Calculated properties

trigonal GaAl(PO4)2 (P3221) by r2SCAN, with faces that a learned potential relaxed and DFT didn't -> formation energy of a 5 nm nanoparticle from MLIP-relaxed slabs (no DFT relaxation) -2.467 eV/atom